DFT results

Formula, Space group, Method, Remark, Result
CdI2-type magnesium bromide, #164, PBE+D3(BJ), -, cell volume V 79.05 Å³; number of atoms in the cell 3; volume per atom 26.35 Å³
sodium zirconium sulfide Na2ZrS3, #12, DFT-r2SCAN, -, unit cell volume (Z = 4) 504.5 Å³
Mg2Hg3Se3Te2, #160, DFT-PBEsol, -, volume of the conventional unit cell (hexagonal axes) 903.7 Å³; number of atoms in the cell 30
chromium ruthenium silicide CrRu3Si4, #146, DFT-PBEsol, -, "unit cell volume (hexagonal axes, 24 atoms) 303.3 Å³"
yttrium scandium oxide YSc3O6, #148, r2SCAN+D3(BJ)-ATM, -, "unit cell volume (hexagonal axes, Z = 3) 391.6 Å³; volume per atom 13.05 Å³"
MgFeIr, P4/nmm, DFT-r2SCAN, -, cell volume V 90.54 Å³; number of atoms in the cell 6
MoAl4, I4/m, DFT-PBEsol, -, volume of the conventional unit cell 150.6 Å³; number of atoms in the cell 10
C15 ZrV2, -, DFT-r2SCAN, -, volume of the conventional unit cell (Z = 8) 394.1 Å³
barium tin hafnium oxide BaSnHf2O6, #225, DFT-r2SCAN, -, conventional cell volume 571.4 Å³; number of atoms in the cell 40
magnesium mercury zinc telluride Mg2Hg3Zn3Te8, #156, DFT-PBEsol, -, volume of the unit cell 507.5 Å³; number of atoms in the cell 16
rock-salt AgBr, Fm-3m, DFT-r2SCAN, -, cell volume V (Z = 4) 193.4 Å³; volume per atom 24.17 Å³
ZnSeF6, #62, r2SCAN+rVV10, -, unit cell volume (Z = 4) 433.9 Å³; volume per atom 13.56 Å³
MoRhNi, P63/mmc, DFT-HSE06, doubtful, volume of the conventional unit cell 79.27 Å³; number of formula units Z 2; volume per atom 13.21 Å³
barium tin lead oxide Ba2SnPbO6, #139, DFT-r2SCAN, -, unit cell volume 300.7 Å³; number of formula units Z 2; volume per atom 15.03 Å³
MoO3, Ima2, r2SCAN+U, -, unit cell volume (16 atoms) 218.9 Å³; volume per atom 13.68 Å³
Ti-Ir compound TiIr3, #194, DFT-PBEsol, -, unit cell volume 113.0 Å³; number of atoms in the cell 8; volume per atom 14.12 Å³
titanium platinum lead silicide Ti2Pt2PbSi, #160, revTPSS, -, "unit cell volume (hexagonal axes, 18 atoms) 333.5 Å³"
zinc-blende cadmium sulfide, #216, AM05, -, cell volume 200.8 Å³; number of atoms in the cell 8
Fe-Pd-Ni compound FePd2Ni, #10, DFT (LDA), -, unit-cell volume 50.34 Å³; number of formula units Z 1
tin telluride Sn3Te4, #166, optB86b-vdW, -, unit cell volume (hexagonal axes) 671.8 Å³; number of atoms in the cell 21
cobalt indium gallium oxide CoInGaO4, #160, r2SCAN+U, -, unit cell volume (hexagonal axes) 245.5 Å³; number of formula units Z 3
Lu-Ru-In compound Lu5Ru4In, #123, HSEsol+SOC, -, unit cell volume 191.0 Å³; number of atoms in the cell 10
W4HfCN4, #160, DFT-r2SCAN, -, "unit-cell volume (hexagonal axes, Z = 3) 319.9 Å³"
Ta-Mo-Co compound TaMoCo6, #123, DFT-PBEsol, -, volume of the unit cell 90.64 Å³; number of atoms in the cell 8; volume per atom 11.33 Å³